## triclinic Tm2Te5O13 (P-1, No. 2)
r2SCAN+rVV10 results
remark: 4f levels left out
formation energy relative to the convex hull: 3 meV atom⁻¹
density: 6.70 g/cm³
formation energy per atom including spin-orbit coupling: -1.928 eV/atom

## olivine ZnLi2Br4
r²SCAN results
formation energy relative to the convex hull: 3 meV atom⁻¹
E_coh per atom: 2.86 eV/atom
density: 3.82 g/cm³

## K3Ag2Zr4F23 (P21/c)
r²SCAN results
formation energy relative to the convex hull: 2 meV atom⁻¹
E_coh per atom: 5.00 eV/atom
density: 4.23 g/cm³

## monoclinic GdRb3F6 (C2, No. 5)
r²SCAN results
formation energy relative to the convex hull: 30 meV atom⁻¹
E_coh per atom: 4.66 eV/atom
density: 4.09 g/cm³

## Hf2ON2 (C2/c)
r²SCAN results
formation energy relative to the convex hull: 76 meV atom⁻¹
E_coh per atom: 7.42 eV/atom
density: 10.64 g/cm³
formation energy per atom including spin-orbit coupling: -2.391 eV/atom

## ZnHfN2 (I-42d)
r²SCAN results
formation energy relative to the convex hull: 86 meV atom⁻¹
E_coh per atom: 5.44 eV/atom
density: 8.40 g/cm³
formation energy per atom including spin-orbit coupling: -1.088 eV/atom

## monoclinic LiVO8I2 (P2_1/c, No. 14)
r²SCAN results
formation energy relative to the convex hull: 0.0 meV atom⁻¹
E_coh per atom: 3.84 eV/atom
density: 4.67 g/cm³
formation energy per atom including spin-orbit coupling: -1.205 eV/atom

## cubic MoF6 (Im-3m, No. 229)
r2SCAN+rVV10 results
formation energy relative to the convex hull: 46 meV atom⁻¹
E_coh per atom: 4.28 eV/atom
density: 2.76 g/cm³
lab value: density = 2.88 g/cm³ (cubic, 278 K)

## Sr2B2O5 (P21/c)
r²SCAN results
formation energy relative to the convex hull: 3 meV atom⁻¹
E_coh per atom: 6.38 eV/atom
density: 3.74 g/cm³

## monoclinic HgLi4Cl6 (Cm, No. 8)
r2SCAN+rVV10 results
formation energy relative to the convex hull: 40 meV atom⁻¹
E_coh per atom: 3.11 eV/atom
density: 3.45 g/cm³
formation energy per atom including spin-orbit coupling: -1.733 eV/atom

## triclinic C15H23AlSi (P-1, No. 2)
r2SCAN+rVV10 results
formation energy relative to the convex hull: 120 meV atom⁻¹
E_coh per atom: 4.54 eV/atom
density: 1.17 g/cm³

## tetragonal Sn2RbCs2I7 (I4/mmm, No. 139)
r2SCAN+rVV10 results
formation energy relative to the convex hull: 46 meV atom⁻¹
E_coh per atom: 2.76 eV/atom
density: 4.20 g/cm³
formation energy per atom including spin-orbit coupling: -1.116 eV/atom

## monoclinic Tl3LiSe2 (C2/m, No. 12)
r2SCAN+rVV10 results
formation energy relative to the convex hull: 35 meV atom⁻¹
E_coh per atom: 2.99 eV/atom
density: 7.42 g/cm³
formation energy per atom including spin-orbit coupling: -0.588 eV/atom

## tetragonal Cs2SHCl (P4/nmm, No. 129)
r2SCAN+rVV10 results
formation energy relative to the convex hull: 13 meV atom⁻¹
E_coh per atom: 3.16 eV/atom
density: 3.83 g/cm³

## monoclinic PaTl2Br4Cl2 (C2/m, No. 12)
r2SCAN+rVV10 results
formation energy relative to the convex hull: 8 meV atom⁻¹
E_coh per atom: 3.78 eV/atom
density: 5.81 g/cm³
formation energy per atom including spin-orbit coupling: -1.500 eV/atom

## monoclinic PuBiRb2Te4 (P2/m, No. 10)
r2SCAN+rVV10 results
formation energy relative to the convex hull: 2 meV atom⁻¹
E_coh per atom: 3.33 eV/atom
density: 6.12 g/cm³
formation energy per atom including spin-orbit coupling: -1.040 eV/atom

## monoclinic NiCu2F6 (C2/m, No. 12)
r2SCAN+U results
formation energy relative to the convex hull: 46 meV atom⁻¹
density: 4.94 g/cm³

## monoclinic Ca4LuO10B3 (Cm, No. 8)
r²SCAN results
formation energy relative to the convex hull: 7 meV atom⁻¹
E_coh per atom: 6.54 eV/atom
density: 3.99 g/cm³

## rhombohedral ZnTi2P3O12 (R-3c, No. 167)
r2SCAN+U results
formation energy relative to the convex hull: 17 meV atom⁻¹
density: 3.38 g/cm³

## K3IF8 (I4/mmm)
r²SCAN results
formation energy relative to the convex hull: 20 meV atom⁻¹
E_coh per atom: 3.24 eV/atom
density: 3.30 g/cm³
formation energy per atom including spin-orbit coupling: -2.333 eV/atom

## Sr2CuRhO5 (Cmc21)
r²SCAN results
formation energy relative to the convex hull: 87 meV atom⁻¹
E_coh per atom: 4.84 eV/atom
density: 6.02 g/cm³

## BaSrCu3AmO6 (P4mm)
r²SCAN results
remark: Two compounds that might be among its lowest competing phases, Ba8Sr2Cu15Am5O35 (structure by analogy, space group Pmm2, with 65 atoms in its primitive cell) and Ba5Sr2Cu5Am8O25 (structure by analogy, space group Pbam, with 90 atoms in its primitive cell), went uncalculated, so the energy above the hull may be too low
formation energy relative to the convex hull: 46 meV atom⁻¹

## rhombohedral SnLi4Sb2 (R-3m, No. 166)
r²SCAN results
formation energy relative to the convex hull: 63 meV atom⁻¹
E_coh per atom: 2.60 eV/atom
density: 4.19 g/cm³
formation energy per atom including spin-orbit coupling: -0.506 eV/atom

## monoclinic Fr2H2Po (C2/c, No. 15)
r2SCAN+rVV10 results
formation energy relative to the convex hull: 0.0 meV atom⁻¹
density: 5.74 g/cm³
formation energy per atom including spin-orbit coupling: -0.617 eV/atom

## rhombohedral MgK3Rb3Cl8 (R-3m, No. 166)
r2SCAN+rVV10 results
formation energy relative to the convex hull: 41 meV atom⁻¹
E_coh per atom: 3.43 eV/atom
density: 2.29 g/cm³

## RbNa2PdO2 (Pnnm)
r²SCAN results
formation energy relative to the convex hull: 86 meV atom⁻¹
E_coh per atom: 3.17 eV/atom
density: 3.98 g/cm³

## cubic Cs2SiCl6 (Fm-3m, No. 225)
r2SCAN+rVV10 results
formation energy relative to the convex hull: 0.0 meV atom⁻¹
E_coh per atom: 3.47 eV/atom
density: 3.28 g/cm³

## orthorhombic AuSr3 (Cmcm, No. 63)
r2SCAN+rVV10 results
formation energy relative to the convex hull: 13 meV atom⁻¹
E_coh per atom: 2.82 eV/atom
density: 4.72 g/cm³
formation energy per atom including spin-orbit coupling: -0.417 eV/atom

## monoclinic Ba2HOI (C2/m, No. 12)
r2SCAN+rVV10 results
formation energy relative to the convex hull: 4 meV atom⁻¹
E_coh per atom: 4.24 eV/atom
density: 4.95 g/cm³
formation energy per atom including spin-orbit coupling: -2.019 eV/atom

## monoclinic AmNa3I6 (C2, No. 5)
r2SCAN+rVV10 results
formation energy relative to the convex hull: 19 meV atom⁻¹
E_coh per atom: 2.88 eV/atom
density: 4.68 g/cm³
formation energy per atom including spin-orbit coupling: -1.403 eV/atom

## rhombohedral NpLi2KBr6 (R3, No. 146)
r2SCAN+rVV10 results
formation energy relative to the convex hull: 61 meV atom⁻¹
E_coh per atom: 3.62 eV/atom
density: 4.36 g/cm³
formation energy per atom including spin-orbit coupling: -1.800 eV/atom

## monoclinic Sn2FeF6 (P2_1/c, No. 14)
r2SCAN+U results
formation energy relative to the convex hull: 35 meV atom⁻¹
density: 3.96 g/cm³
formation energy per atom including spin-orbit coupling: -2.418 eV/atom